Computed values

NbRu2Al3 (P4/mmm, No. 123) by rMS-RPBEl -> volume of the conventional unit cell 87.14 Å³, number of formula units Z 1
Li4Ni3Ti3Nb2O16 (Cm, No. 8) by r2SCAN+U -> volume of the conventional unit cell (Z = 2) 584.1 Å³
Sr2PdZn3Ge4 (P-4m2, No. 115) by r2SCAN meta-GGA -> unit cell volume 201.2 Å³, number of formula units Z 1
CsNa2Bi (Pmmn, No. 59) by optB88-vdW -> cell volume V (Z = 2) 321.0 Å³
Sc4InN5 (I4/m, No. 87) by PET-OMAD-S (machine-learned potential) -> cell volume V 228.4 Å³, number of formula units Z 2
Cu2GaAlO4 (P-3m1) by PBE+U -> unit-cell volume 87.41 Å³, number of formula units Z 1
Cs2Mn2Pb2O7 (P-3m1, No. 164) by PBE+U -> volume of the unit cell (13 atoms) 279.9 Å³, volume per atom 21.53 Å³
CsCuCl2 (I-42d, No. 122) by DFT (PBE) -> unit cell volume 471.2 Å³, number of formula units Z 4, volume per atom 29.45 Å³
Sc4Os3In (Cmmm, No. 65) by r2SCAN meta-GGA -> conventional cell volume 282.4 Å³, number of atoms in the cell 16
C6H6BrN (P2_1/m, No. 11) by PET-OMat-S+D3(BJ) (machine-learned potential) -> unit cell volume (28 atoms) 317.1 Å³
CaTi4S8 (C2/m, No. 12) by r2SCAN meta-GGA -> unit-cell volume 559.5 Å³, number of formula units Z 2
FeCrV2O8 (C2/m, No. 12) by r2SCAN+U -> unit cell volume 574.1 Å³, number of formula units Z 4, volume per atom 11.96 Å³
CsBaI3 (Cmcm, No. 63) by r2SCAN+rVV10 -> unit cell volume 1012 Å³, number of formula units Z 4, volume per atom 50.60 Å³
KAg3Se2 (Fd-3m, No. 227) by r2SCAN meta-GGA -> volume of the unit cell 2487 Å³, number of formula units Z 16, volume per atom 25.91 Å³
AlSiGeTaO8 (I-4m2) by SevenNet-0 (machine-learned potential) -> unit cell volume 248.2 Å³, number of atoms in the cell 24, volume per atom 10.34 Å³
GeSb2Te4 (R3m, No. 160) by DFT-LDA -> unit cell volume (hexagonal axes, Z = 3) 626.1 Å³
CsKCaBrI3 (Imm2, No. 44) by DFT-LDA -> unit cell volume 581.8 Å³, number of atoms in the cell 14
Y3Ag2 (I4/mmm, No. 139) by r2SCAN meta-GGA -> unit cell volume 258.0 Å³, number of formula units Z 2
Y2VAsO8 (I-4m2, No. 119) by DFT-LDA -> unit cell volume 307.3 Å³, number of formula units Z 2, volume per atom 12.80 Å³
GaAl2P3 (P3m1, No. 156) by GFN1-xTB (tight binding) -> unit cell volume (6 atoms) 130.6 Å³
HfZr2SiO8 (I-42m, No. 121) by DFT (PBEsol) -> unit cell volume 252.8 Å³, number of formula units Z 2
CsTmZnTe3 (Cmcm, No. 63) by HSEsol -> unit cell volume 833.3 Å³, number of formula units Z 4
NaYbS2 (R-3m) by BLYP -> volume of the conventional unit cell (hexagonal axes, 12 atoms) 283.9 Å³, volume per atom 23.66 Å³
Hg2Zn2Se3Te (R3m, No. 160) by HSE06 hybrid DFT -> unit-cell volume (hexagonal axes) 666.1 Å³, number of formula units Z 3